{"formula": "tetragonal EuAuTeF", "sg": "P4/nmm", "xc": "vdW-DF2", "remark": "doubtful: it relaxed to a cell whose proportions differ from the given one's by over 8%", "conventional cell volume (8 atoms) [Å³]": 196.3}
{"formula": "cubic Pb2SeTe", "sg": "Fd-3m", "xc": "GAM", "conventional cell volume [Å³]": 2272, "number of formula units Z": 16}
{"formula": "orthorhombic MgZnHg2STe3", "sg": "Amm2", "xc": "PBEsol+D3", "conventional cell volume [Å³]": 470.8, "number of formula units Z": 2, "volume per atom [Å³]": 29.43}
{"formula": "monoclinic Fe-Pt-Al compound Fe3Pt8Al", "sg": "P2/m", "xc": "r2SCAN meta-GGA", "conventional cell volume (Z = 1) [Å³]": 174.0}
{"formula": "rhombohedral Ba3ZnO4 (barium zinc oxide)", "sg": "R-3c", "xc": "SG4", "conventional cell volume (hexagonal axes, Z = 6) [Å³]": 868.6}
{"formula": "orthorhombic TiW2O6 (titanium tungsten oxide)", "sg": "Pnnm", "xc": "r²SCAN+U", "conventional cell volume [Å³]": 202.5, "number of formula units Z": 2, "volume per atom [Å³]": 11.25}
{"formula": "monoclinic NaInW2O8 (sodium indium tungstate)", "sg": "P2", "xc": "PET-OMAD-S+D3(BJ) (machine-learned potential)", "conventional cell volume (12 atoms) [Å³]": 143.4}
{"formula": "Sr2Pd4As3Pb", "sg": "P-4m2", "xc": "r2SCAN meta-GGA", "conventional cell volume (10 atoms) [Å³]": 211.7}